- 2H-tungsten diselenide: r²SCAN+D3(BJ) unit-cell volume 123.2 Å³, number of atoms in the cell 6, volume per atom 20.54 Å³
- Cu3Se2 [P-421m, no. 113]: PET-OMat-S (machine-learned potential) volume of the unit cell (Z = 2) 176.6 Å³
- low quartz (silica): PBE cell volume (Z = 3) 120.3 Å³
- Mg3HgO4 [Imm2, no. 44]: PBEsol volume of the unit cell (16 atoms) 201.1 Å³, volume per atom 12.57 Å³
- BaAgF6 [R-3m, no. 166]: r2SCAN conventional cell volume (hexagonal axes, 24 atoms) 355.0 Å³
- CaMg2NAs [P4/mmm, no. 123]: SCAN+rVV10 conventional cell volume (5 atoms) 84.49 Å³
- Bi9Sb4As3 [R3m, no. 160]: r²SCAN+rVV10 unit cell volume (hexagonal axes, Z = 3) 1517 Å³
- IrTe7Se32 [P1, no. 1]: r²SCAN+rVV10 unit cell volume (Z = 1) 1204 Å³
- antifluorite Rb2Se [Fm-3m]: SCAN unit cell volume (Z = 4) 517.5 Å³
- Mn2C [I4/mcm]: PBEsol conventional cell volume 100.6 Å³, number of formula units Z 4, volume per atom 8.381 Å³
- Mg2CdZnO4 [P3m1, no. 156]: PBEsol unit-cell volume 102.8 Å³, number of formula units Z 1
- Lu8O11 [Cc, no. 9]: PBEsol volume of the conventional unit cell 1100 Å³, number of atoms in the cell 76